GaCa2GeN (P2_1/m), T = 600 K by r2SCAN meta-GGA => cubic-to-harmonic force ratio in percent at classical thermal displacements 26, percentage share of four-phonon interactions in the scattering of heat-conducting phonons 10, off-diagonal contribution to lattice thermal conductivity in percent 13
PaYS4 (C2/m), T = 600 K by r2SCAN+rVV10 => cubic-to-harmonic force ratio in percent at classical thermal displacements 25, percentage share of four-phonon interactions in the scattering of heat-conducting phonons 19, off-diagonal contribution to lattice thermal conductivity in percent 3